formula; space group; functional; result
A15 GeNb3; -; DFT (r2SCAN); unit cell volume (8 atoms) 136.2 Å³
CoW7; No. 229; MACE-MPA-0 (machine-learned potential); "unit cell volume (Z = 2) 248.8 Å³; volume per atom 15.55 Å³"
Pt3Pd2; R-3m; DFT (PBEsol); unit cell volume (hexagonal axes, Z = 3) 221.8 Å³
BaCuO6Te; No. 149; DFT (PBEsol); "unit cell volume 131.3 Å³; number of atoms in the cell 9; volume per atom 14.59 Å³"
zincblende CuI; -; GFN1-xTB (tight binding); "unit cell volume (Z = 4) 237.5 Å³; volume per atom 29.68 Å³"
Mo12O48Sc7Ta; No. 1; DFT (r2SCAN); unit cell volume (68 atoms) 1236 Å³
AuCd4; I4/m; DFT (LDA); "unit cell volume 182.2 Å³; number of formula units Z 2; volume per atom 18.22 Å³"
α-MoO3; No. 62; MS2; "unit cell volume (Z = 4) 217.0 Å³; volume per atom 13.56 Å³"
Ag2BePbSeTe3; No. 1; DFT (PBEsol); "unit cell volume 228.8 Å³; number of formula units Z 1"
NaNbO3; No. 62; DFT (r2SCAN); unit cell volume (20 atoms) 237.8 Å³
In2Na2S6Si; No. 9; HSE06+D3; "unit cell volume (Z = 4) 1032 Å³; volume per atom 23.46 Å³"
Cd2MnTe3; Imm2; DFT (r2SCAN); "unit cell volume (Z = 2) 407.0 Å³; volume per atom 33.92 Å³"
LaNi2ScSi4; No. 38; DFT (r2SCAN); "unit cell volume 262.4 Å³; number of formula units Z 2; volume per atom 16.40 Å³"
BaZnOS; Cmcm; DFT (PBEsol); unit cell volume (Z = 4) 301.9 Å³
AlAs; -; DFT (PBEsol); "unit cell volume 182.8 Å³; number of formula units Z 4; volume per atom 22.85 Å³"
In2LiPS2; No. 119; GAM; "unit cell volume 294.9 Å³; number of atoms in the cell 12"
CeFeSi2; No. 63; HISS; unit cell volume (16 atoms) 257.3 Å³
Ca2GeSiZn2; No. 187; DFT (r2SCAN); "unit cell volume 127.9 Å³; number of formula units Z 1"
CaO4Zn3; No. 215; DFT (PBEsol); "unit cell volume 103.2 Å³; number of atoms in the cell 8"
AuCdLa2Si2; No. 187; SevenNet-0 (machine-learned potential); unit cell volume (Z = 1) 147.4 Å³
Br12Gd2Na3Rb3; No. 1; r²SCAN+rVV10; "unit cell volume 656.6 Å³; number of formula units Z 1"
rhombohedral Bi2Te3; No. 166; r²SCAN+rVV10; "unit cell volume (hexagonal axes) 528.1 Å³; number of formula units Z 3"
Ni4SiV3; Pm; PET-OMat-S (machine-learned potential); "unit cell volume 94.68 Å³; number of formula units Z 1; volume per atom 11.84 Å³"
Fe4PtNi; Pmmm; DFT (PBEsol); "unit cell volume 71.80 Å³; number of atoms in the cell 6"
Rh3YZn2; No. 191; DFT (r2SCAN); unit cell volume (6 atoms) 99.30 Å³
Mg2SnTe3; No. 71; DFT (LDA); "unit cell volume 322.8 Å³; number of atoms in the cell 12; volume per atom 26.90 Å³"
PbSSeSn; No. 99; rev-vdW-DF2; "unit cell volume 109.6 Å³; number of formula units Z 1"
PbYGaO4; I4mm; MACE-MPA-0+D3(BJ) (machine-learned potential); "unit cell volume (14 atoms) 181.2 Å³; volume per atom 12.94 Å³"
Z phase (CrNTa); -; DFT (LDA); unit cell volume (6 atoms) 64.14 Å³
B4UW; No. 65; SevenNet-l3i5 (machine-learned potential); "unit cell volume (24 atoms) 252.4 Å³; volume per atom 10.52 Å³"
Ag2S2SnTe; No. 44; r²SCAN+rVV10; "unit cell volume 320.9 Å³; number of formula units Z 2"
MgPt3Ga3; R-3; DFT (r2SCAN); "unit cell volume (hexagonal axes) 683.8 Å³; number of atoms in the cell 42"